DFT results

orthorhombic ordered LiInTa₁.₅Nb₀.₅N₄ (space group C222, orthorhombic) by SevenNet-0 (machine-learned potential) => unit cell volume 350.5 Å³, number of atoms in the cell 32, volume per atom 10.95 Å³